DFT results

At the r²SCAN level, a neutral rhodium vacancy defect in IrRh (R-3m) (32-atom cell) shows a mean outward relaxation of the nearest neighbours around the defect of -0.021 Å and a greatest distance moved by any host atom of 0.038 Å.
According to r²SCAN, neutral gold on the niobium site in NbAuAl (P-6m2) (36-atom cell) has a mean outward relaxation of the nearest neighbours around the defect of 0.008 Å and a greatest distance moved by any host atom of 0.105 Å.